Computed values

At the PET-OMat-S (machine-learned potential) level, SiGe (Pm) shows a cell volume V of 263.5 Å³, a number of formula units Z of 6 and a volume per atom of 21.96 Å³.
At the r2SCAN level, Ca$_2$MgV$_2$O$_8$ (calcium magnesium vanadium oxide) (R$\bar{3}$m) shows a unit cell volume (hexagonal axes) of 488.2 Å³ and a number of formula units Z of 3.